compound; space group; method; energy offset between the first and second valence bands [eV]
orthorhombic Ca₄SbNTe; Cmcm; r2SCAN+rVV10; 0.00